Ta3Nb4Co6 (R-3m)
functional: r2SCAN
density of states at the Fermi level with spin-orbit coupling: 1.00 per eV per atom
cohesive energy per atom with spin-orbit coupling (SOC): 5.94 eV per atom

tetragonal Au4InZr5 (P4/mmm)
functional: r2SCAN
density of states at the Fermi level with spin-orbit coupling: 0.86 per eV per atom

CaPtAuGe2 (P4/nmm)
functional: r2SCAN
density of states at the Fermi level with spin-orbit coupling: 0.38 per eV per atom

monoclinic Li3PaRh2S6 (C2/m)
functional: r2SCAN
density of states at the Fermi level with spin-orbit coupling: 0.23 per eV per atom

KFeNbTe3 (P21/m)
functional: r2SCAN+rVV10
density of states at the Fermi level with spin-orbit coupling: 0.09 per eV per atom

Sc3Pt2Ga4 (C2/m)
functional: r2SCAN
density of states at the Fermi level with spin-orbit coupling: 0.29 per eV per atom

monoclinic HfNbTi4 (P2_1/m)
functional: r2SCAN
density of states at the Fermi level with spin-orbit coupling: 1.23 per eV per atom
cohesive energy per atom with spin-orbit coupling (SOC): 5.09 eV per atom

tetragonal Al2Au2U (P4/nmm)
functional: r2SCAN
density of states at the Fermi level with spin-orbit coupling: 0.68 per eV per atom

cubic AuCaInLa (F-43m)
functional: r2SCAN
density of states at the Fermi level with spin-orbit coupling: 0.68 per eV per atom

tetragonal NiPt8 (I4/mmm)
functional: r2SCAN
density of states at the Fermi level with spin-orbit coupling: 1.39 per eV per atom
cohesive energy per atom with spin-orbit coupling (SOC): 5.12 eV per atom

tetragonal LaMgNiSn2 (P4/nmm)
functional: r2SCAN
density of states at the Fermi level with spin-orbit coupling: 0.37 per eV per atom

monoclinic Ca2CuPt (P2_1/m)
functional: r2SCAN
density of states at the Fermi level with spin-orbit coupling: 0.34 per eV per atom
cohesive energy per atom with spin-orbit coupling (SOC): 3.90 eV per atom

rhombohedral Se8Ta3V (R-3m)
functional: r2SCAN+rVV10
density of states at the Fermi level with spin-orbit coupling: 0.34 per eV per atom

full-Heusler Co2MnSb
functional: r2SCAN
density of states at the Fermi level with spin-orbit coupling: 0.20 per eV per atom

triclinic GaIn3Sn3 (P-1)
functional: r2SCAN
density of states at the Fermi level with spin-orbit coupling: 0.47 per eV per atom

orthorhombic AuCaIn (Pnma)
functional: r2SCAN
density of states at the Fermi level with spin-orbit coupling: 0.40 per eV per atom

tetragonal AlAu4Ge3Sr2 (P-4m2)
functional: r2SCAN
density of states at the Fermi level with spin-orbit coupling: 0.36 per eV per atom

monoclinic La2N4UZr (P2/m)
functional: r2SCAN
density of states at the Fermi level with spin-orbit coupling: 0.34 per eV per atom

tetragonal CuTe (copper monotelluride) (P4/nmm)
functional: r2SCAN+rVV10
density of states at the Fermi level with spin-orbit coupling: 0.50 per eV per atom

tetragonal BaPtSnZn2 (I4mm)
functional: r2SCAN
density of states at the Fermi level with spin-orbit coupling: 0.42 per eV per atom

HfCoB3 (Cmcm)
functional: r2SCAN
density of states at the Fermi level with spin-orbit coupling: 0.14 per eV per atom
cohesive energy per atom with spin-orbit coupling (SOC): 6.51 eV per atom

HfNbC2 (P4/mmm)
functional: r2SCAN
density of states at the Fermi level with spin-orbit coupling: 0.29 per eV per atom
cohesive energy per atom with spin-orbit coupling (SOC): 7.77 eV per atom

ZrTa2Se6 (C2/m)
functional: r2SCAN+rVV10
density of states at the Fermi level with spin-orbit coupling: 0.48 per eV per atom

hexagonal AuCaP (P6_3/mmc)
functional: r2SCAN
density of states at the Fermi level with spin-orbit coupling: 0.05 per eV per atom